1. rhombohedral Bi2InTe4 in R-3m: r2SCAN+rVV10 formation energy -0.28 eV atom⁻¹
2. triclinic GaSe2 in P-1: r2SCAN+rVV10 formation energy -0.49 eV atom⁻¹
3. tetragonal Ga2ZnGeN4 in I-4: PET-OMAD-S (machine-learned potential) formation energy -0.46 eV atom⁻¹
4. tetragonal NbVIr2 in P4/mmm: optB86b-vdW formation energy -0.53 eV atom⁻¹
5. LaHfAu2Ga2 in P-6m2: PET-OMat-S (machine-learned potential) formation energy -0.67 eV atom⁻¹
6. orthorhombic LaRu2Al10 in Cmcm: DFT (r2SCAN) formation energy -0.56 eV atom⁻¹
7. MgPb2Zn2Se5 in I-4m2: optB88-vdW (remark: doubtful: it includes the strain energy of another functional's geometry) formation energy -0.65 eV atom⁻¹
8. rhombohedral Ni5Ta3O12 in R-3: DFT (r2SCAN) formation energy -2.07 eV atom⁻¹
9. tetragonal Ba2HfGeO6 in P4/mmm: revTPSS formation energy -2.86 eV atom⁻¹
10. BaIrGe3 in I4mm: MACE-MPA-0 (machine-learned potential) formation energy -0.51 eV atom⁻¹
11. monoclinic LiAl2S3I in Cm: DFT-LDA (remark: doubtful: it includes the strain energy of another functional's geometry) formation energy -1.23 eV atom⁻¹
12. tetragonal Sc2GeP in I41/amd: DFT (r2SCAN) formation energy -1.13 eV atom⁻¹
13. tetragonal LaAg2Al4Si in P4/nmm: DFT (r2SCAN) formation energy -0.34 eV atom⁻¹
14. orthorhombic Lu2MgSe4 in Pnma: DFT (r2SCAN) formation energy -1.85 eV atom⁻¹
15. 7M-Ca2Ta2O7: DFT (PBE) formation energy -3.04 eV atom⁻¹
16. monoclinic InGaSe2Te in Cm: rSCAN (remark: doubtful: it includes the strain energy of another functional's geometry) formation energy -0.54 eV atom⁻¹